Calculated properties

| compound | symmetry | system | method | average electron effective mass [m₀] |
|---|---|---|---|---|
| lutetium bismuth chloride (LuBiCl6) | C2 | - | r2SCAN+rVV10 | 4.50 |
| Ca4PBiO | I4mm | - | mBEEF | 0.29 |
| BaSbTe3 | P2_12_12_1 | - | r2SCAN+rVV10 | 0.29 |
| LiK2SbBr6 | R-3 | - | r2SCAN+rVV10 | 0.95 |
| Be2HgSSe2 | P3m1 | - | GGA-PBEsol | 0.13 |
| cesium thulium scandium telluride (Cs3TmSc2Te6) | C2/m | - | r2SCAN+rVV10 | 0.56 |
| C18H18Cl2N2O2 | P-1 | -1% isotropic strain within the (010) plane | HSE06+D3(BJ) | 3.15 |
| manganese titanium oxide (Mn3TiO8) | P6_3mc | - | r2SCAN+U | 2.40 |
| BeCl2 | I41/acd | - | r²SCAN | 1.00 |
| potassium yttrium pyrophosphate (KYP2O7) | P2_1/c | - | r²SCAN | 0.57 |
| InSb2Se | P-1 | - | r²SCAN | 0.46 |
| Li2UO3 | Cmmm | - | r2SCAN+U | 5.10 |
| strontium silver lead chloride (SrAg2PbCl6) | R-3 | - | r2SCAN+rVV10 | 0.79 |
| barium yttrium silver oxide (Ba2YAgO4) | P4/mmm | - | LMBJ | 1.29 |
| magnesium platinum neptunium oxide (MgPtNpO6) | P-31c | - | r²SCAN | 5.60 |
| Na2CaMgBi2 intermetallic | Pmc2_1 | - | r2SCAN+rVV10 | 0.08 |